Computed values

PET-OMat-S (machine-learned potential) run on Al2PAs (P-4m2) finished: conventional cell volume = 88.61 Å³, number of formula units Z = 1, volume per atom = 22.15 Å³
r2SCAN+rVV10 run on Bi1 S2 Tl1 (No. 166) finished: conventional cell volume (hexagonal axes, 12 atoms) = 321.0 Å³
DFT (r2SCAN) run on C1 Cr2 La1 Lu1 Si2 (No. 63) finished: conventional cell volume (28 atoms) = 474.5 Å³
PET-OMat-S (machine-learned potential) run on K1 Mg1 Sb1 (No. 129) finished: conventional cell volume (Z = 2) = 195.7 Å³
DFT-PBEsol run on F3 Li2 Rb1 (No. 139) finished: conventional cell volume (12 atoms) = 145.9 Å³
DFT-PBEsol run on B3 N4 Sc1 (No. 115) finished: conventional cell volume = 60.05 Å³, number of formula units Z = 1
DFT (LDA) run on ordered In0.5Ga0.5P0.75As0.25 (No. 25) finished: conventional cell volume = 182.6 Å³, number of atoms in the cell = 8
r2SCAN+rVV10 run on CdHg4SeTe4 (Imm2) finished: conventional cell volume = 668.5 Å³, number of atoms in the cell = 20
DFT (r2SCAN) run on MgZr(BO3)2 (R-3) finished: conventional cell volume (hexagonal axes) = 296.7 Å³, number of formula units Z = 3
MACE-MPA-0+D3(BJ) (machine-learned potential) run on Ag1 Ga2 Li1 Se4 (No. 82) finished: conventional cell volume = 379.8 Å³, number of atoms in the cell = 16
PET-OMat-S (machine-learned potential) run on zinc-blende CdS finished: conventional cell volume (Z = 4) = 209.2 Å³, volume per atom = 26.15 Å³
optB88-vdW run on In2 Pb1 S2 Te2 (No. 160) finished: conventional cell volume (hexagonal axes) = 608.9 Å³, number of atoms in the cell = 21, volume per atom = 29.00 Å³
DFT-PBEsol run on B3 Ba1 Na1 O6 (No. 20) finished: conventional cell volume (Z = 4) = 578.2 Å³, volume per atom = 13.14 Å³
r2SCAN+rVV10 run on HgAsP (P-1) finished: conventional cell volume = 135.8 Å³, number of formula units Z = 2
DFT-PBEsol run on SnSi7 (P-43m) finished: conventional cell volume = 172.8 Å³, number of atoms in the cell = 8
DFT-PBEsol run on Ga3NAs2 (I-4m2) finished: conventional cell volume = 220.0 Å³, number of formula units Z = 2, volume per atom = 18.33 Å³